Simulation summary

| Formula | Symmetry | System | Method | Result |
|---|---|---|---|---|
| Ca$_{2}$AlOsO$_{6}$ | P2$_{1}$/c, #14 | - | r2SCAN | maximum local magnetic moment 1.32 μB; volume magnetization μ$_{0M}$ 0.00 T; E(lowest non-FM order) − E(FM) -51 meV per magnetic atom |
| Y$_{6}$SnP$_{2}$Te$_{3}$ | C2/m, #12 | - | r2SCAN+rVV10 | lightness (L*) 62; a* 3; b* 0.00; chroma (C*$_{ab}$) 3 |
| P6$_{3}$/mmc InGaO$_{3}$(11$\bar{2}$0)/I$\bar{4}$2d AgGaSe$_{2}$(101) | - | - | r2SCAN+rVV10 | interface separation energy 1.13 J/m²; shortest nearest-neighbor distance across the interface 1.78 angstrom; interfacial dipole -0.899 eV |
| potassium hexafluoroantimonate | P4$_{2}$/mcm, #132 | electron transport | HSE06 + spin-orbit coupling | (PF/τ)_max (300 K) 3.7 ×10¹⁰ W/(m K² s); (PF/τ)_max (600 K) 10 ×10¹⁰ W/(m K² s); (PF/τ)_max (900 K) 17 ×10¹⁰ W/(m K² s) |